{"compound": "Cu3Y2AlO6", "space_group": "C2/m", "method": "DFT (PBEsol)", "remark": "doubtful: the cell and its end members may not have kept one structure", "formation energy referenced to the R-3m phases of CuAlO2 and CuYO2 [meV per atom]": 66.05}
{"compound": "Au4Ga3Bi3", "space_group": "P3m1", "method": "AM05", "calculated bandgap energy [eV]": 0.00}
{"compound": "NbSn3S8", "space_group": "P-3m1, No. 164", "system": "at 2 GPa", "method": "PBEsol+DMFT", "max. long-lived d moment (PM state) [μ_B]": 0.368, "max. d-shell μ_inst [μ_B]": 1.668, "mass enhancement m*/m": 1.206}
{"compound": "LaCu2Ge2", "space_group": "I4/mmm, No. 139", "method": "DFT (r2SCAN)", "ħω_max [meV]": 29}
{"compound": "ordered InP0.25Sb0.75", "space_group": "I-42m, No. 121", "method": "SOGGA", "volume per atom [A^3/atom]": 31.7}
{"compound": "MnSn(PO4)2", "space_group": "P2_1/m, No. 11", "method": "r²SCAN+U and HSE06", "ν of the strongest IR band [1/cm]": 882, "absolute infrared intensity of the most intense band [km/mol]": 1737, "combined IR intensity of all vibrational modes [km/mol]": 8413, "largest ωLO among the polar modes [1/cm]": 1285}
{"compound": "HfZr2Pd4As4", "space_group": "Pm, No. 6", "system": "conduction-band electrons", "method": "HSE06 + spin-orbit coupling", "S at carrier concentration 1e+18 cm⁻³ and T = 900 K [μV/K]": 2, "S at carrier concentration 1e+19 cm⁻³ and T = 900 K [μV/K]": 1, "S at carrier concentration 1e+20 cm⁻³ and T = 900 K [μV/K]": -4, "S at carrier concentration 1e+21 cm⁻³ and T = 900 K [μV/K]": -33}
{"compound": "Sc4CSb2N", "space_group": "P-3m1, No. 164", "method": "DFT (r2SCAN)", "volume per atom [A^3/atom]": 17.4}
{"compound": "NaSr3TaO6", "space_group": "R-3c, No. 167", "system": "conduction-band electrons", "method": "r²SCAN + spin-orbit coupling", "S at carrier concentration 1e+18 cm⁻³ and T = 900 K [μV/K]": -748, "S at carrier concentration 1e+19 cm⁻³ and T = 900 K [μV/K]": -550, "S at carrier concentration 1e+20 cm⁻³ and T = 900 K [μV/K]": -352, "S at carrier concentration 1e+21 cm⁻³ and T = 900 K [μV/K]": -154}
{"compound": "BaLaCuO4", "space_group": "I4mm", "method": "DFT (r2SCAN)", "band gap pressure coefficient [meV/GPa]": 13.6, "calculated hydrostatic deformation potential of the gap (dE_g/dlnV) [eV]": -1.68, "calculated change in the smallest direct energy gap per unit volumetric strain [eV]": -1.68, "logarithmic volume derivative of the magnetic moment": 0.28, "modulus of hydrostatic compression [GPa]": 123}
{"compound": "ErMoB3", "space_group": "P2_1/m, No. 11", "method": "DFT (r2SCAN)", "remark": "metallic, and in good metals electrons carry most of the heat", "K/G": 1.26, "longitudinal wave velocity [km s⁻¹]": 7.05, "transverse sound velocity [km s⁻¹]": 4.38, "mean sound velocity vm [km s⁻¹]": 4.82, "Debye temperature [K]": 640, "κph,min [W/(m K)]": 1.7}
{"compound": "YMg2Ag2", "space_group": "P-3m1, No. 164", "method": "DFT (r2SCAN)", "dip position in the reflection spectrum [nm]": 390, "reflectivity at the dip [%]": 45}